Calculated properties

Calculations on La2Au5Al8Si2 (Cmmm) with r²SCAN yield an ε″ (interband, 0.5 eV) of 73, an ε″ (interband, 0.75 eV) of 53, an ε″ (interband, 1 eV) of 37, an ε″ (interband, 1.25 eV) of 24, an ε″ (interband, 1.5 eV) of 13 and an ε″ (interband, 2 eV) of 9.1.
Calculations on Y2AlSiC (P21/m, no. 11) with r²SCAN yield an ε″ (interband, 3 eV) of 12 and an ε″ (interband, 5 eV) of 9.0.
With r²SCAN, we obtain for Y2IrPtC (P4/mmm, no. 123) an ε″ (interband, 3 eV) of 10 and an ε″ (interband, 5 eV) of 6.8.
Calculations on Ti5Rh6Zn (Immm, no. 71) with r²SCAN yield an ε″ (interband, 0.5 eV) of 59, an ε″ (interband, 0.75 eV) of 35, an ε″ (interband, 1 eV) of 32, an ε″ (interband, 1.25 eV) of 33, an ε″ (interband, 1.5 eV) of 25 and an ε″ (interband, 2 eV) of 18.